Calculated properties

Calculations on Al4V2Y (I4/mmm, no. 139) with GGA-PBEsol yield a min. optical phonon freq. at Γ (imag. as negative) of 141.5 cm^-1, a phonon resistivity ρph perpendicular to c at room temperature of 30.61 uOhm cm, a c-axis ρe-ph at room temperature of 27.40 uOhm cm, an electron-phonon coupling strength λ of 0.305 and an electronic mean free path ℓ at room temperature of 6.231 nm.
With MACE-MPA-0 (machine-learned potential), we obtain for In6Ir (P4/mmm, no. 123) a min. optical phonon freq. at Γ (imag. as negative) of 23.74 cm^-1.
Calculations on MgAu2SrGe (Imm2, no. 44) with PET-MAD-S 1.6 (machine-learned potential) yield a min. optical phonon freq. at Γ (imag. as negative) of 56.41 cm^-1.
Calculations on CdInLa2 (P4/mmm, no. 123) with r²SCAN yield a min. optical phonon freq. at Γ (imag. as negative) of 74.65 cm^-1.
With r²SCAN, we obtain for Hf3Ru2Fe (P4/mmm) a min. optical phonon freq. at Γ (imag. as negative) of 72.82 cm^-1.
Calculations on MnInP (P4/nmm, no. 129) (on the lattice of MgMnP) with MACE-MPA-0 (machine-learned potential) yield a min. optical phonon freq. at Γ (imag. as negative) of 97.14 cm^-1.
With PET-OMat-S (machine-learned potential), we obtain for W4Mo5 (P-3m1, no. 164) a min. optical phonon freq. at Γ (imag. as negative) of 114.2 cm^-1.
Calculations on Ca4MgIn3 (R-3m) with GGA-PBEsol yield a min. optical phonon freq. at Γ (imag. as negative) of 57.93 cm^-1.